DFT results

| Crystal | System | Theory | Remark | Defect formation energy ΔHD,q (q = +1, EF = EV) [eV] | Defect formation energy ΔHD,q (q = -1, EF = EV) [eV] |
|---|---|---|---|---|---|
| orthorhombic perovskite CaKF3 | antisite Ca on the K sublattice (Ca_K), in the growth limit that most favours this defect | r²SCAN with HSE06 band edges | further charges may be stable | -6.51 | 10.57 |